DFT results

1. antifluorite Mg2Ge [Fm-3m]: DFT (PBE) unit cell volume 263.9 Å³, number of atoms in the cell 12, volume per atom 21.99 Å³
2. RuNiAgAl [F-43m, #216]: SevenNet-0 (machine-learned potential) cell volume V 227.5 Å³, number of formula units Z 4
3. La2GaSi2 [C2/m, #12]: DFT (r2SCAN) unit cell volume (20 atoms) 486.6 Å³
4. GeS [R3m, #160]: vdW-DF-C09 volume of the unit cell (hexagonal axes) 120.0 Å³, number of atoms in the cell 6, volume per atom 20.00 Å³
5. Ti2TaVC4 [R-3m, #166]: MACE-MPA-0 (machine-learned potential) unit cell volume (hexagonal axes, 24 atoms) 242.2 Å³
6. AlBN2 [Pmc21, #26]: vdW-DF3-opt1 unit cell volume (Z = 2) 65.05 Å³, volume per atom 8.131 Å³
7. In3Cu5O4 [C2/m, #12]: DFT (PBE) unit cell volume 409.5 Å³, number of atoms in the cell 24
8. La2Zn5Ge3 [Ibam, #72]: DFT (r2SCAN) conventional cell volume (40 atoms) 777.2 Å³
9. HfTiB2 [R-3m]: PET-OMAD-S (machine-learned potential) volume of the conventional unit cell (hexagonal axes) 150.4 Å³, number of atoms in the cell 12
10. ZrSnS2Se2 [P-3m1, #164]: BEEF-vdW volume of the conventional unit cell 160.2 Å³, number of atoms in the cell 6
11. K2SnBrClI4 [I4mm]: r2SCAN+D3(BJ) unit-cell volume 677.1 Å³, number of atoms in the cell 18, volume per atom 37.62 Å³
12. Na3SiTe3 [P21/c]: r2SCAN+rVV10 cell volume V 850.6 Å³, number of atoms in the cell 28, volume per atom 30.38 Å³
13. KLiTlSb [R3m, #160]: DFT (PBEsol) cell volume V (hexagonal axes) 376.8 Å³, number of formula units Z 3, volume per atom 31.40 Å³
14. face-centered cubic Au: PET-OMAD-S (machine-learned potential) unit-cell volume 67.75 Å³, number of atoms in the cell 4
15. Hf6Zr2N [Fm-3m, #225]: DFT (r2SCAN) conventional cell volume (36 atoms) 731.5 Å³
16. In2PN [P-4m2, #115]: PBE+D3(BJ) volume of the unit cell 82.00 Å³, number of atoms in the cell 4
17. Cd31TcTe24Se8 [Cmm2, #35]: r2SCAN+rVV10 unit cell volume 4212 Å³, number of formula units Z 2, volume per atom 32.91 Å³
18. Bi2Te3 [R-3m, #166]: DFT (r2SCAN) volume of the unit cell (hexagonal axes, Z = 3) 504.7 Å³
19. LiNiAl2 [P63/mmc]: DFT (r2SCAN) unit cell volume 110.0 Å³, number of formula units Z 2, volume per atom 13.75 Å³
20. Ta3Ge5As [C2, #5]: DFT-LDA volume of the unit cell 283.2 Å³, number of formula units Z 2
21. LiCeNi4 [F-43m, #216]: DFT (r2SCAN) volume of the unit cell (24 atoms) 324.7 Å³
22. LaYRu2Pb2Si2 [P-1, #2]: hybrid DFT (HSE06) volume of the unit cell (16 atoms) 343.4 Å³
23. MgHgTe2 [C2/c, #15]: DFT (PBEsol) unit cell volume 482.5 Å³, number of formula units Z 4
24. Ba8Pt7HfTe8O48 [P312, #149]: r2SCANh unit cell volume 1110 Å³, number of formula units Z 1
25. LiUN2 [I41/amd, #141]: DFT (r2SCAN) unit-cell volume 213.5 Å³, number of formula units Z 4, volume per atom 13.34 Å³
26. Ba2PtIn [Cm]: r2SCAN+rVV10 unit cell volume 325.6 Å³, number of formula units Z 2
27. Ba4Hf2ZrTiO12 [I4mm]: PET-OMAD-S (machine-learned potential) (remark: doubtful) cell volume V 557.9 Å³, number of atoms in the cell 40
28. Y2ScInN4 [C2/m, #12]: PET-OMat-S+D3(BJ) (machine-learned potential) cell volume V (16 atoms) 210.7 Å³
29. TaReSi [Ima2, #46]: DFT (r2SCAN) unit-cell volume (Z = 12) 535.7 Å³
30. In3Al2N5 [I-4m2, #119]: MS-PBEl unit-cell volume 271.3 Å³, number of formula units Z 2, volume per atom 13.56 Å³
31. Zr4BN3 [Pm-3m, #221]: DFT (r2SCAN) cell volume 101.0 Å³, number of formula units Z 1, volume per atom 12.62 Å³
32. LiAg3 [Pm-3m, #221]: hybrid DFT (HSE06) unit cell volume (Z = 1) 68.05 Å³